DFT results

TiMn2O4 (P4322, No. 95), temp. 300 K by r2SCAN+U -> lattice thermal conductivity (a) 7.0 W/(m K), lattice thermal conductivity (b) 7.0 W/(m K), lattice thermal conductivity (c) 7.3 W/(m K)
Sc4Ni2GaGe4 (C2/m) by r²SCAN -> mean interband ε2 from 800 to 2500 nm 29
InBPAs (Pmm2) by HSE06 (remark: doubtful) -> calculated band gap 0.42 eV
AgNiMg2 (Fm-3m, No. 225) by BEEF-vdW (remark: without LO-TO splitting) -> top optical phonon 266 cm⁻¹
Sn2RhNi (Pnnm, No. 58) by r²SCAN -> permittivity at 633 nm (ε1) -6.4, permittivity at 633 nm (ε2) 11
InScLa2O6 (R-3, No. 148), constrained to the La2AlInO6 lattice by r²SCAN (remark: without LO-TO splitting) -> top optical phonon 783 cm⁻¹
monoclinic VInO4 (C2/m, No. 12), Nb_In (site 1 of 2), dopant: Nb, 25% by PBEsol (remark: doubtful) -> calculated widest gap near the Fermi level 2.581 eV
MgZnO2 (Cmmm), -1.5% biaxial strain in the (001) plane by rigid-ion Morse (force field) -> energy relative to the unstrained cell 1.522 meV/atom, mean in-plane stress, positive in tension -1.227 GPa
Sr4GaSi3 (Pmm2) by r²SCAN (remark: doubtful: the average over energy may be far from the value at the Fermi level itself, and can even change the other way) -> density of states within about 0.4 eV of the Fermi level 0.326 states/eV per atom
BaIrAl3 (Imma) by r²SCAN -> nearest neighbours (Ir–Al) 2.45 Å, nearest neighbours (Ba–Al) 3.43 Å
Re on Ge(111) by r2SCAN with HSE06 band edges -> electron barrier 0.61 eV, hole barrier 0.05 eV
TmHBrCl (P63mc, No. 186) by r2SCAN+rVV10 -> electrons per atom (filled shells, Tm 5d) 1.9, electrons per atom (filled shells, H 1s) 1.2, band centre from the valence band top (filled shells, H 1s) -2.37 eV, electrons per atom (filled shells, Br 4p) 5.3, band centre from the valence band top (filled shells, Br 4p) -1.98 eV, electrons per atom (filled shells, Cl 3p) 5.4